DFT results

Calculations on manganese sulfate [Cmcm, No. 63] with PBE0 yield a formation energy of -1.73 eV/atom. Experiment gives MnSO4 (Cmcm) a formation enthalpy of -254.6 kcal/mol, or -1.8401 eV/atom (298 K, evaluated from literature data).

With r2SCAN+rVV10, we obtain for amorphous C80Si20 at 3.013 g/cm³ (remark: a learned potential made the glass; this method failed its lab check; its conductivities tend to be low) a Allen-Feldman thermal conductivity (600 K) of 1.91 W/(m K).

Calculations on YZnSn2 [P4/mmm, No. 123] with r²SCAN yield a plasma frequency of 7.10 eV, a rms Fermi velocity of 9.81 ×10⁵ m/s, a resistivity times mean free path of 10.5 ×10⁻¹⁶ Ω m², a lowest plasma frequency of 6.31 eV, a highest plasma frequency of 7.46 eV and a resistivity times mean free path along best axis of 9.67 ×10⁻¹⁶ Ω m².

Calculations on Sc2Ni3Si [R-3m, No. 166] with r²SCAN yield an interband ε2 (0.5 eV) of 85, an interband ε2 (0.75 eV) of 54, an interband ε2 (1 eV) of 30, an interband ε2 (1.25 eV) of 25, an interband ε2 (1.5 eV) of 23 and an interband ε2 (2 eV) of 14.

With r2SCAN with HSE06 band edges, we obtain for O_P in CuAu-ordered GaAs0.5P0.5 [P-4m2, No. 115] (in the growth that favours it most) (remark: further charges may be stable) a formation energy with Fermi level at valence band top (charge +1) of 1.49 eV, a formation energy with Fermi level at valence band top (charge 0) of 2.48 eV, a formation energy with Fermi level at valence band top (charge -1) of 3.46 eV, a formation energy with Fermi level at valence band top (charge -2) of 5.64 eV and a formation energy with Fermi level at valence band top (charge -3) of 8.10 eV.

With r2SCAN+rVV10 with HSE06 band edges, we obtain for R-3m Bi2Se3(0001) on I4/mmm SrO2(001) a valence offset (film less substrate) of 0.19 eV.

Calculations on Hf4FeIr3 [I4/mmm, No. 139] with r²SCAN yield a nearest neighbours (Hf–Fe) of 2.80 Å and a nearest neighbours (Hf–Ir) of 2.80 Å.

With PET-OMAD-S (machine-learned potential), we obtain for CdGeTe2 [P4/mmm, No. 123] a formation energy of -0.18 eV/atom.

Calculations on TiNb2Sn [P42/mmc, No. 131] with r²SCAN yield a site moments (Ti) of 0.72 μB and a site moments (Nb) of 0.07 μB.

With r2SCAN+rVV10, we obtain for Rb3Tl3CdBr8 [R-3m, No. 166] a hole mass (in the ab plane) of 2.9 m_e and a hole mass (along c) of 1.0 m_e.

With r2SCAN with HSE06 band edges, we obtain for Pm on Sb's site in NbSbO4 [Pna21] (in the growth that favours it most) a formation energy with Fermi level in mid gap of 0.74 eV.

Calculations on TiPdPtGa [I-4m2] with r²SCAN yield a mean interband ε2 from 800 to 2500 nm of 42.